Computed values

formula; space group; case; method; remark; result
ZrOTe; P4/nmm; fluorine-on-oxygen substitution (FO), Δμ at the growth limit of lowest defect ΔH_f; r2SCAN+rVV10 with HSE06 band edges; further charges may be stable; formation energy at the VBM for charge state 0 1.01 eV
InGeO3; P-31m; chlorine-on-oxygen substitution (ClO), Δμ at the growth limit of lowest defect ΔH_f; r2SCAN with HSE06 band edges; -; "formation energy at the VBM for charge state +1 -0.89 eV; formation energy at the VBM for charge state 0 1.80 eV; formation energy at the VBM for charge state -1 4.85 eV"
Cu2Ga2Se3S; C2; magnesium-on-gallium substitution (MgGa), Δμ at the growth limit of lowest defect ΔH_f; r2SCAN with HSE06 band edges; -; "formation energy at the VBM for charge state 0 0.91 eV; formation energy at the VBM for charge state -1 0.96 eV"
Ga8As7P; F-43m; As vacancy, site 4a at 0 0 0, in the growth that favours it most; r2SCAN with HSE06 band edges; further charges may be stable; "formation energy at the VBM for charge state +3 2.03 eV; formation energy at the VBM for charge state +2 2.08 eV; formation energy at the VBM for charge state +1 1.91 eV; formation energy at the VBM for charge state 0 3.40 eV"